Simulation summary

HgGa2GeAs4 in #121 was studied in r2SCAN+rVV10, where its volume of the conventional unit cell equals 379.0 Å³, its number of atoms in the cell equals 16 and its volume per atom equals 23.69 Å³.
SrTa2Cl12 in #205 was studied in r2SCAN+rVV10, where its volume of the conventional unit cell equals 1638 Å³ and its number of atoms in the cell equals 60.
MgAg3In3 in R-3m was studied in DFT-r2SCAN, where its volume of the conventional unit cell (hexagonal axes) equals 883.7 Å³, its number of atoms in the cell equals 42 and its volume per atom equals 21.04 Å³.
BaLaIr2Ge6 in #38 was studied in DFT-r2SCAN, where its volume of the conventional unit cell (20 atoms) equals 411.5 Å³.